According to DFT-HSE06, Al substituting for Sn (Al(Sn)) in rutile SnO₂ has a transition level above valence band (+2/+1) of 0.23 eV, a transition level below conduction band (+2/+1) of 2.61 eV, a transition level above valence band (+1/0) of 0.57 eV, a transition level below conduction band (+1/0) of 2.27 eV, a transition level above valence band (0/-1) of 0.71 eV and a transition level below conduction band (0/-1) of 2.13 eV.
At the r²SCAN with HSE06 band edges level, a Ba-on-Te antisite defect (Ba(Te)) in triclinic Ba₂P₂TeO₉ in P1̄ shows a transition level above valence band (-1/-2) of 2.02 eV and a transition level below conduction band (-1/-2) of 3.14 eV.
According to DD-RSH-CAM, F substituting for Te (F(Te)) in alpha-GeTe (remark: further charges may be stable) has a transition level above valence band (+1/0) of 0.56 eV and a transition level below conduction band (+1/0) of 0.00 eV.
According to DFT-HSE06, Ti at an interstitial site (Tiᵢ) in amorphous La₂O₃ (site-averaged) (remark: this method failed its lab check; a learned potential made the glass) has a transition level above valence band (+2/0) of 4.08 eV and a transition level below conduction band (+2/0) of 0.70 eV.
According to DFT-HSE06, Al on Zn's site in ZnAlON in Pmc21 has a transition level above valence band (+1/0) of 3.40 eV and a transition level below conduction band (+1/0) of 0.05 eV.
According to r²SCAN with HSE06 band edges, the Ti self-interstitial (Tiᵢ) in tetragonal TiSnO₄ in I4₁md (remark: further charges may be stable) has a transition level above valence band (+4/+3) of 2.83 eV.
According to DFT-HSE06, a Mg dopant on a Sm site in RbSmO2 in R-3m, rhombohedral (remark: 4f levels left out) has a transition level above valence band (+2/+1) of 0.75 eV, a transition level below conduction band (+2/+1) of 4.18 eV, a transition level above valence band (+1/-1) of 1.13 eV and a transition level below conduction band (+1/-1) of 3.80 eV.
According to DD-RSH-CAM, Zr on La's site in BaLa2O4 in Pnma (site 4c at 0.07 0.25 0.89) has a transition level above valence band (+1/0) of 5.70 eV and a transition level below conduction band (+1/0) of 0.01 eV.
According to r²SCAN with HSE06 band edges, F on O's site in Sr4CaO5 in I4/m (site 2b at 0 0 0.5) (remark: further charges may be stable) has a transition level above valence band (+1/0) of 4.87 eV and a transition level below conduction band (+1/0) of 0.02 eV.
At the DFT-HSE06 level, Al substituting for Mg (Al(Mg)) in orthorhombic Mg₂CdSeS₂ in Cmc2₁ shows a transition level above valence band (+1/0) of 3.38 eV and a transition level below conduction band (+1/0) of 0.06 eV.
According to DFT-HSE06, a Rb vacancy (V(Rb)) in orthorhombic Rb₂Pd₃Se₄ in Fddd has a transition level above valence band (0/-1) of 0.25 eV and a transition level below conduction band (0/-1) of 1.38 eV.
According to r²SCAN+rVV10 with HSE06 band edges, C substituting for P (C(P)) in orthorhombic Cs₂RbInP₂ in Ibam has a transition level above valence band (+2/+1) of 0.38 eV, a transition level below conduction band (+2/+1) of 1.17 eV, a transition level above valence band (+1/0) of 0.73 eV and a transition level below conduction band (+1/0) of 0.83 eV.
At the DFT-HSE06 level, the Pr self-interstitial (Prᵢ) in triclinic Rb₃Pr₃P₄S₁₆ in P1̄ (remark: further charges may be stable; 4f levels left out) shows a transition level above valence band (+3/+1) of 1.49 eV and a transition level below conduction band (+3/+1) of 1.78 eV.
According to r²SCAN with HSE06 band edges, N substituting for Ge (N(Ge)) in cubic Ca₂Ge in Fm3̄m has a transition level above valence band (+1/0) of 1.01 eV and a transition level below conduction band (+1/0) of 0.02 eV.
At the DFT-HSE06 level, Nd on Zr's site in Hf3ZrO8 in P1 (remark: further charges may be stable; 4f levels left out) shows a transition level above valence band (+1/-1) of 0.63 eV and a transition level below conduction band (+1/-1) of 5.15 eV.
At the r²SCAN+rVV10 with HSE06 band edges level, Ga substituting for Ge (Ga(Ge)) in rhombohedral GeSb₂Te₄ in R3m (remark: further charges may be stable) shows a transition level above valence band (+1/-1) of 0.04 eV and a transition level below conduction band (+1/-1) of 0.36 eV.
At the DFT-HSE06 level, a La-on-Ga antisite defect (La(Ga)) in monoclinic La₂GaN₃ in C2/c shows a transition level above valence band (+1/0) of 0.58 eV, a transition level below conduction band (+1/0) of 2.05 eV, a transition level above valence band (0/-2) of 2.60 eV and a transition level below conduction band (0/-2) of 0.02 eV.
According to DD-RSH-CAM, H at an interstitial site (Hᵢ) in trigonal BaSb₂O₆ in P3̄1m (remark: further charges may be stable) has a transition level above valence band (+1/0) of 6.19 eV, a transition level below conduction band (+1/0) of 0.61 eV and a transition level above valence band (0/-1) of 6.65 eV.
At the DD-RSH-CAM level, an O vacancy (V(O)) in orthorhombic Li₄CaB₁₀O₁₆(OH)₄ in Pnc2 (4c lattice site at (0.39, 0.09, 0.06) in reduced coordinates) (remark: further charges may be stable) shows a transition level above valence band (+2/0) of 5.16 eV and a transition level below conduction band (+2/0) of 4.46 eV.
At the DFT-r2SCAN level, Pt substituting for Hf (Pt(Hf)) in amorphous HfO₂ (site-averaged) (remark: the same calculation in HSE06 failed its lab check; a learned potential made the glass) shows a transition level above valence band (-2/-4) of 2.89 eV.
At the DD-RSH-CAM level, H at an interstitial site (Hᵢ) in cubic Cd₃BeS₄ in P4̄3m shows a transition level above valence band (+1/-1) of 2.59 eV and a transition level below conduction band (+1/-1) of 0.71 eV.
At the r²SCAN with HSE06 band edges level, K substituting for Ba (K(Ba)) in tetragonal Ba₂ScO₃F in I4mm (position 2a, x/a = 0, y/b = 0, z/c = 0) (remark: further charges may be stable) shows a transition level above valence band (0/-1) of 0.67 eV and a transition level below conduction band (0/-1) of 4.37 eV.
According to DFT-HSE06, H at an interstitial site (Hᵢ) in tetragonal YCuOSe in P4/nmm has a transition level above valence band (+1/-1) of 1.13 eV and a transition level below conduction band (+1/-1) of 1.30 eV.
At the DD-RSH-CAM level, H at an interstitial site (Hᵢ) in orthorhombic Sr₂ZnP₂ in Ibam shows a transition level above valence band (+1/-1) of 1.04 eV and a transition level below conduction band (+1/-1) of 0.57 eV.